First-principles data

r²SCAN run on Al3 Hf3 Pt1 Si2 (P-62m, no. 189) finished: intraband plasma frequency = 3.26 eV, root-mean-square Fermi velocity = 3.24 ×10⁵ m/s, ρλ = 18.3 ×10⁻¹⁶ Ω m², minimum unscreened plasma frequency = 2.60 eV, largest intraband plasma frequency = 3.54 eV, ρλ along the most favorable axis = 17.2 ×10⁻¹⁶ Ω m²
r2SCAN+rVV10 and r2SCAN run on KI (potassium iodide) (Fm-3m, no. 225) finished: wavenumber ν̃ of the most intense IR line = 110 cm^-1, highest infrared intensity among the vibrational modes = 120 km/mol, total IR intensity = 120 km/mol, highest longitudinal-optic (LO) polar mode frequency = 143 cm^-1; vs experiment: zone-centre LO phonon 135 cm⁻¹ (NaCl structure, 298 K, IR reflectivity analysis)
r²SCAN run on EuBO3 (P-1) finished: opposite-spin valence band edge below the VBM = 0.58 eV, CBM offset between the two spin channels = 4.00 eV
r²SCAN run on B1 Nd1 Pt2 (P6222, no. 180), (10-10) surface, top layer half a plane of Pt, then NdB finished: work function Φ = 3.81 eV
r²SCAN run on Ni5 Pt1 (Cmmm, no. 65) finished: magnetic moment at the Pt site = 0.34 μ_B
r2SCAN+U run on beta-cobaltous sulfate finished: highest phonon frequency ω_max = 1235 cm^-1, highest long-wavelength LO phonon frequency ω_LO = 1235 cm^-1, centroid of the phonon DOS = 497 cm^-1, Debye temperature from the mean phonon frequency = 954 K, maximum phonon gap width Δω_max = 263 cm^-1, vibrational zero-point energy = 92.5 meV/atom
PBEsol run on In2Ga2AsSb3 (Cm), at 3 GPa (remark: without LO-TO splitting) finished: highest Γ-point phonon frequency = 255 cm^-1
r²SCAN run on Ba1 Ca1 Ni1 Sr2 (P4/mmm, no. 123) finished: volume = 42.5 Å³ per atom
r2SCAN+rVV10 run on GdSbSe (P4/nmm) finished: Fermi-level density of states = 0.017 per eV per atom
r²SCAN run on Zr6SiAs2 (P-62m) finished: reflectance trough wavelength = 420 nm, dip reflectance = 33 %
vdW-DF-cx run on A15 vanadium-gallium finished: formation energy = -0.20 eV per atom
r2SCAN+rVV10 run on NbO(100) covered by cubic TaN(100), fit 2 finished: W_sep = 3.45 J/m², shortest interatomic distance across the interface = 2.01 Å, work function of TaN minus that of NbO = 0.100 eV
HSE06 run on Ge1 O5 Rb1 Sb1 (Pna21, no. 33) finished: computed E_g = 4.31 eV
PBE0 run on β-gallium sesquioxide (C2/m, no. 12), complex of a substitutional Ca impurity at the Ga site and a substitutional N impurity at the O site finished: metastable (1−/0) level relative to the valence band maximum = 2.58 eV
r²SCAN run on In1 Mn1 Pd1 Pt1 (I-4m2, no. 119) finished: G-modulus = 28.8 GPa, Young's modulus = 81.4 GPa, negative ratio of transverse to axial strain = 0.41, theoretical density = 12 g/cm³, incompressibility K = 153 GPa, elastic anisotropy (universal index) = 25
r²SCAN run on Ca1 Mg2 Zn9 (R-3m, no. 166) finished: resistivity ρ_a at room temperature = 15 μΩ·cm, resistivity parallel to c at room temperature = 14 μΩ·cm
r²SCAN run on Ba2ZnF6 (P-3m1), -1.5% uniaxial strain along [0001] finished: average lateral strain = 0.510 %
r²SCAN run on HfFe4B (P6/mmm) finished: magnetic moment at the B site = -0.14 μ_B
r2SCAN+rVV10 run on InP(100) covered by IrAs3(100), fit 2 finished: W_sep = 2.12 J/m², shortest interatomic distance across the interface = 2.30 Å, interface dipole potential step ΔV = 0.661 eV
r2SCAN+U run on Ni3 O16 Zn10 (Cmce, no. 64) finished: net magnetic moment μ = 0.01 Bohr magnetons per atom
r2SCAN+rVV10 run on C3H5LiO4 (P21/c, no. 14) finished: H 1s orbital occupancy per atom = 0.6, centroid of the occupied H 1s PDOS (E_VBM = 0) = -5.29 eV, C 2p orbital occupancy per atom = 2.3, centroid of the occupied C 2p PDOS (E_VBM = 0) = -5.26 eV, O 2p orbital occupancy per atom = 4.8, centroid of the occupied O 2p PDOS (E_VBM = 0) = -3.20 eV
HSE06 run on MgNb2O6 (Pbcn), Nb on Mg's site (remark: further charges may be stable) finished: (2+/3+) level relative to the valence band maximum = 3.43 eV, (2+/3+) level's depth below the conduction band minimum = 1.87 eV, (1+/2+) level relative to the valence band maximum = 3.97 eV, (1+/2+) level's depth below the conduction band minimum = 1.34 eV, (0/1+) level relative to the valence band maximum = 4.33 eV, (0/1+) level's depth below the conduction band minimum = 0.98 eV
r²SCAN run on CaxBa1−xF2 (x = 0.5) (Pnma, no. 62), substitutionally disordered alloy (remark: The cell didn't keep the structure that is given, since its atoms lie 0.36 Å (rms) from their sites, so its values are those of a distorted form) finished: mixing energy = 39.0 meV/atom, regular-solution interaction parameter = 0.469 eV per shared site, theoretical density = 4.56 g/cm³, excess volume relative to Vegard's law = 3.4 %
r²SCAN run on In1 Mg5 Sn3 (P63/mcm, no. 193) finished: Sn 5p orbital occupancy per atom = 3.7, centroid of the occupied Sn 5p PDOS (E_F = 0) = -2.66 eV
r²SCAN run on Ag2In2Bi (P4/mbm) finished: width of the hyperbolic region = 0.00 eV, mean imaginary part of the interband dielectric function from 800 to 2500 nm = 73
r2SCAN+rVV10 run on C2 F2 Ge5 (P-1, no. 2) finished: theoretical density = 4.30 g/cm³, signed distance to the hull of all other phases (positive above) = 71 meV/atom, cohesive energy per atom = 4.84 eV per atom, D(E_F) = 0.01 per eV per atom
r2SCAN with HSE06 band edges run on Ba1 O3 Sr2 (Immm, no. 71), substitutional F impurity at the O site, site 2d at 0.5 0 0.5 (remark: further charges may be stable) finished: (0/1+) level relative to the valence band maximum = 3.92 eV, (0/1+) level's depth below the conduction band minimum = 0.01 eV
r2SCAN+U shifted to the HSE06 gap run on Fe7 O12 Zn2 (I41/amd, no. 141) finished: computed absorption edge offset above E_g = 2.12 eV, direct absorption onset at α = 10 μm⁻¹ = 3.30 eV, coefficient of direct absorption for 589 nm light = 0.00 per μm, ideal solar cell efficiency η (thickness L = 0.5 μm, direct absorption) = 1.4 %
HSE06 run on Ac1 Ca2 O6 U1 (R3, no. 146) finished: max. abs. magnetic moment per U atom (within atomic spheres) = 0.89 μ_B
r²SCAN run on Mo3 Ti4, (10-11) slab, about 11 Å thick ({433} on the underlying cubic axes) finished: work function Φ = 3.21 eV
OFR2 run on Ga1 In5 Te8 (I-4, no. 82), at 2 GPa finished: DOS near E_F (about ±0.4 eV) = 0.262 states/eV per atom
r²SCAN run on Co3 Ti1 (R-3m, no. 166) finished: worst-axis ρ_0λ = 16.2 ×10⁻¹⁶ Ω m², degree of transport spin polarisation = 14 %